First-principles data

According to r2SCAN, Pd<sub>8</sub>Al<sub>2</sub>Sn intermetallic in Immm has an energy above hull of 45 meV/atom, a cohesive energy of 4.53 eV/atom, a states at Fermi level of 0.31 per eV per atom, an unenhanced Sommerfeld coefficient of 8.0 mJ/(mol K²), a density of 10.02 g/cm³ and a formation energy with spin-orbit coupling of -0.597 eV/atom.
According to r2SCAN, Ti<sub>6</sub>WAl<sub>5</sub> intermetallic in Cmmm has an energy above hull of 40 meV/atom, a cohesive energy of 4.86 eV/atom, a states at Fermi level of 0.86 per eV per atom, an unenhanced Sommerfeld coefficient of 24.2 mJ/(mol K²), a density of 5.22 g/cm³ and a formation energy with spin-orbit coupling of -0.351 eV/atom.
At the r2SCAN level, ScHfCr<sub>4</sub> intermetallic in F222 shows an energy above hull of 157 meV/atom, a cohesive energy of 3.90 eV/atom, a states at Fermi level of 1.03 per eV per atom, an unenhanced Sommerfeld coefficient of 14.52 mJ/(mol K²), a density of 6.96 g/cm³ and a formation energy with spin-orbit coupling of 0.154 eV/atom.
According to r2SCAN, NbPd12Cu3 in P4/mmm has an energy above hull of 41 meV/atom, a cohesive energy of 4.38 eV/atom, a states at Fermi level of 0.79 per eV per atom, an unenhanced Sommerfeld coefficient of 29.9 mJ/(mol K²) and a density of 11.21 g/cm³.
At the r²SCAN+U level, Sr<sub>2</sub>Mn<sub>2</sub>O<sub>5</sub> (strontium manganese oxide) in P4/mmm shows an energy above hull of 68 meV/atom, a states at Fermi level of 0.02 per eV per atom, an unenhanced Sommerfeld coefficient of 0.54 mJ/(mol K²) and a density of 5.25 g/cm³.
According to r2SCAN, Ca<sub>2</sub>Rh<sub>3</sub>GaGe<sub>4</sub> (calcium rhodium gallium germanide) in P-4m2 has an energy above hull of 115 meV/atom, a cohesive energy of 4.53 eV/atom, a states at Fermi level of 0.53 per eV per atom, an unenhanced Sommerfeld coefficient of 12.5 mJ/(mol K²) and a density of 6.84 g/cm³.
At the r2SCAN level, Sc<sub>2</sub>Hf<sub>3</sub>TaN<sub>6</sub> (scandium hafnium tantalum nitride) in C2/m shows an energy above hull of 59 meV/atom, a cohesive energy of 7.23 eV/atom, a states at Fermi level of 0.25 per eV per atom, an unenhanced Sommerfeld coefficient of 7.1 mJ/(mol K²), a density of 10.93 g/cm³ and a formation energy with spin-orbit coupling of -1.902 eV/atom.
At the r2SCAN level, Sr<sub>2</sub>ZrOsO<sub>6</sub> (strontium zirconium osmium oxide) in C2/m shows an energy above hull of 21 meV/atom, a cohesive energy of 6.22 eV/atom, a states at Fermi level of 0.21 per eV per atom, an unenhanced Sommerfeld coefficient of 5.0 mJ/(mol K²), a density of 7.00 g/cm³ and a formation energy with spin-orbit coupling of -2.785 eV/atom.